Calculated properties

With a learned potential, at 300 K with vibrations, on a structure that the potential relaxed and DFT didn't, we obtain for MgIr2Zn5 (space group P4/mmm) a volume at 300 K from a machine-learned potential including vibrational effects of 14.16 Å³/atom.